Simulation summary

Sc3MgAu4 (R-3m) | DFT (r2SCAN) | resistivity times mean free path along worst axis: 18.6 ×10⁻¹⁶ Ω m²
Ho2Mo2C3 (C2/m), p-type carriers | r2SCAN with spin–orbit coupling (remark: The undoped crystal's own electrons and holes change the coefficient by 10 μV/K or more up to 10²¹ per cm³ at 300 K, up to 10²¹ at 600 K and up to 10²¹ at 900 K, and the second set's often at heavier doping and lower temperature too. Those values, of which some even have their sign reversed, hang on the overlap, and on giving electrons and holes the same relaxation time. r2SCAN can close a real gap) | Seebeck coefficient at 300 K (doping 1e+18 per cm³): -10 μV/K | Seebeck coefficient at 300 K (doping 1e+19 per cm³): -10 μV/K | Seebeck coefficient at 300 K (doping 1e+20 per cm³): -10 μV/K | Seebeck coefficient at 300 K (doping 1e+21 per cm³): -2 μV/K
BaAl(BO3)F2 (P-62c), Eu on Ba's site | r2SCAN with HSE06 band edges | unpaired electrons (charge +1): 6 | unpaired electrons (charge 0): 7
Zr2RhAl3(21-31) surface (R-3m) | DFT (r2SCAN) | surface energy: 2.0 J/m2
Ca2PbCoCl8 (P2/m) | r2SCAN+U+rVV10 | computed least direct gap: 2.91 eV | computed band gap with spin-orbit coupling: 2.87 eV
HgSb2SeSCl2 (Cm) | vdW-DF3-opt2 | computed smallest direct gap: 1.274 eV
Yb7Co4InGe12 (P4/m) | DFT (r2SCAN) | interband ε2 (0.5 eV): 66 | interband ε2 (0.75 eV): 35 | interband ε2 (1 eV): 27 | interband ε2 (1.25 eV): 20 | interband ε2 (1.5 eV): 19 | interband ε2 (2 eV): 15
VRuPt2 (Pmmn) | DFT (r2SCAN) | magnetisation: 0.13 T | spin polarisation at Fermi level: -13 %
Sr5La3Mn4W4O24 (P1) | r2SCAN+U | sizes of spin moments (with spin-orbit coupling, Mn): 4.17 μB | net spin moment (with spin-orbit coupling): 17.09 μB per formula unit
PNF2 (Cmc21), electrons as charge carriers | HSE06 with spin–orbit coupling | Seebeck coefficient at 600 K (doping 1e+18 per cm³): -557 μV/K | Seebeck coefficient at 600 K (doping 1e+19 per cm³): -363 μV/K | Seebeck coefficient at 600 K (doping 1e+20 per cm³): -206 μV/K | Seebeck coefficient at 600 K (doping 1e+21 per cm³): -131 μV/K
KYbW2O8 (C2/c) | PBE+D3 (remark: without LO-TO splitting) | top optical phonon: 907 cm-1
Ba2TiTaS6 (R-3m) | hybrid DFT (HSE06) | computed least direct gap: 0.95 eV | computed band gap with spin-orbit coupling: 0.52 eV | computed least direct gap with spin-orbit coupling: 0.94 eV
LaSbSe (P4/nmm) | r2SCAN+rVV10 | colour CIELAB (L*): 64
Ti2Ni2Sn (P42/mnm) | DFT (r2SCAN) (remark: metallic, and in good metals electrons carry most of the heat) | bulk over shear modulus: 1.98 | longitudinal sound speed: 5.93 km/s | transverse sound speed: 3.26 km/s | mean sound speed: 3.63 km/s | Debye temperature: 441 K | minimum lattice thermal conductivity: 1.2 W/(m K)
Li2FeSiO4 (Pmn21) | r2SCAN+U | Neel temperature: 8.7 K | mean field temperature: 16 K | Curie Weiss temperature: -18 K | magnon bandwidth: 2.4 meV | fastest magnon speed: 1.4 km/s; vs experimental value: Néel temperature 25 K (Pmn21), Curie-Weiss temperature -93.5 K (Pmn21)
Ga2GeTe (Aem2) | MACE-MPA-0 (machine-learned potential) | shear modulus (Hill average): 18.97 GPa | Young's modulus (Hill average): 49.16 GPa | highest zone-centre vibration of the computed cell: 230.8 cm⁻¹ | energy relative to the I-42d order: 19.31 meV/atom | Poisson's ratio (Hill average): 0.295 | longitudinal speed of sound in a polycrystal: 3.558 km/s
VPt5 (Cmmm) | SevenNet-0 (machine-learned potential) | volume: 15 Å³/atom
NbCoRhIn (F-43m) | r2SCAN with spin–orbit coupling | orbital moments (spins along a, Co): 0.053 μB | orbital moments (spins along a, Rh): 0.007 μB
ZnGa2SiAsP3 (Cm) | MACE-MPA-0 (machine-learned potential) | highest zone-centre vibration of the computed cell: 428.9 cm⁻¹ | energy of mixing from ZnGa2SiAs4 and ZnGa2SiP4 in the I-42m structure: 0.026 meV/atom
ScCl3(0001) [R-3] grown on WS2(0001) [P63/mmc] | r2SCAN+rVV10 | work of separation: 0.23 J/m² | shortest distance across: 3.47 Å | interface dipole: -0.04 eV
Na3Pb2PaSe6 (C2/m) | r2SCAN+rVV10 | energy of formation: -1.3 eV/atom
InBNP (C2/m) | vdW-DF2 | hole mass (harmonic mean over directions): 0.329 m_e
Ca2NpMoO6 (P21/c) | r2SCAN+U shifted to the HSE06 gap | refractive index at 589 nm (along b): 3.00 | refractive index at 589 nm (at 11° from a): 3.12 | refractive index at 589 nm (at 46° from c): 3.13
GaGeAsS (P3m1), electrons as charge carriers | HSE06 with spin–orbit coupling | highest power factor over relaxation time (with a coefficient of at least 100 microvolt per K, 300 K): 26 ×10¹⁰ W/(m K² s)